Calculated properties

According to r2SCAN meta-GGA, Ta5Nb3N6 (tantalum niobium nitride) [C2/m, no. 12] has a volume of the unit cell of 330.4 Å³ and a number of formula units Z of 2. At the r2SCAN meta-GGA level, Hf3Al intermetallic [P6_3/mmc, no. 194] shows a volume of the unit cell of 162.2 Å³ and a number of atoms in the cell of 8. At the DFT (PBEsol) level, NaInO2 [I-42d] (remark: doubtful: it relaxed to a cell whose proportions differ from the given one's by over 8%) shows a volume of the unit cell of 251.7 Å³ and a number of formula units Z of 4. At the DFT (PBEsol) level, In3Al2PAs4 [R3m, no. 160] shows a volume of the unit cell (hexagonal axes) of 763.8 Å³ and a number of formula units Z of 3. At the r2SCAN meta-GGA level, β-MgMoO4 [C2/m, no. 12] shows a volume of the unit cell of 642.2 Å³ and a number of formula units Z of 8. At the PET-MAD-S 1.6 (machine-learned potential) level, Cu2HgSiSe2Te2 [C2, no. 5] shows a volume of the unit cell of 403.6 Å³, a number of formula units Z of 2 and a volume per atom of 25.22 Å³. According to r2SCAN0, C15 YAl2 has a volume of the unit cell (Z = 8) of 482.9 Å³. According to SG4, Zr2IrCo3Si4 (zirconium iridium cobalt silicide) [P-4m2, no. 115] has a volume of the unit cell of 137.0 Å³ and a number of formula units Z of 1. At the r2SCAN+U level, BaMoO4 [Pnma] shows a volume of the unit cell (Z = 4) of 410.6 Å³. At the HSE06 hybrid DFT level, YLuTa2O8 [I-4] shows a volume of the unit cell of 291.5 Å³ and a number of atoms in the cell of 24. At the r2SCAN meta-GGA level, Ag3Cu intermetallic [P6_3/mmc, no. 194] shows a volume of the unit cell (8 atoms) of 127.7 Å³. At the SevenNet-0 (machine-learned potential) level, Ta [Im-3m] shows a volume of the unit cell (2 atoms) of 36.61 Å³ and a volume per atom of 18.30 Å³. At the PBEsol+U level, Co4P4SeS3 [R3, no. 146] shows a volume of the unit cell (hexagonal axes, 36 atoms) of 473.5 Å³. According to r2SCAN meta-GGA, MnAuSn intermetallic [F-43m, no. 216] has a volume of the unit cell (12 atoms) of 255.4 Å³. At the DFT (PBEsol) level, Sr2Co6AlGa3 intermetallic [P-6m2, no. 187] shows a volume of the unit cell of 181.9 Å³ and a number of atoms in the cell of 12. At the r2SCAN meta-GGA level, NaRh6In5 intermetallic [C2/m, no. 12] shows a volume of the unit cell (24 atoms) of 392.4 Å³. At the Stillinger-Weber (force field) level, Zn2SeTe [Pm, no. 6] shows a volume of the unit cell of 307.2 Å³ and a number of atoms in the cell of 12. At the DFT (PBEsol) level, Os2Be intermetallic [I4/mmm, no. 139] shows a volume of the unit cell of 70.86 Å³ and a number of formula units Z of 2. According to PET-OMat-S+D3(BJ) (machine-learned potential), SnC (tin carbide) [R3m, no. 160] has a volume of the unit cell (hexagonal axes) of 2693 Å³, a number of formula units Z of 84 and a volume per atom of 16.03 Å³. According to DFT-LDA, CrMn2Ru [Fm-3m] (remark: doubtful) has a volume of the unit cell of 184.8 Å³ and a number of formula units Z of 4. According to r2SCAN0, AgZn2GaTe4 (silver zinc gallium telluride) [I-42m, no. 121] has a volume of the unit cell (Z = 2) of 470.4 Å³. According to DFT (PBE), Pb2STe [P4/mmm, no. 123] has a volume of the unit cell of 126.2 Å³, a number of formula units Z of 1 and a volume per atom of 31.56 Å³. According to DFT (PBEsol), GeSiC [P3m1, no. 156] has a volume of the unit cell of 94.97 Å³, a number of atoms in the cell of 6 and a volume per atom of 15.83 Å³. According to r2SCAN meta-GGA, alpha-Zn2V2O7 [C2/c] has a volume of the unit cell of 579.9 Å³ and a number of formula units Z of 4.